compound  symmetry  method  result
TiGeAs  I4mm  DFT-PBEsol  unit cell volume 93.64 Å³; number of formula units Z 2
CdHg3STe3  Amm2  N12  unit cell volume 524.0 Å³; number of formula units Z 2
Y12Ga3O5  Ia-3d  DFT-r2SCAN  unit cell volume 3566 Å³; number of atoms in the cell 160
MgCd2ZnS4  R3m  DFT-PBEsol  unit cell volume (hexagonal axes) 547.4 Å³; number of formula units Z 3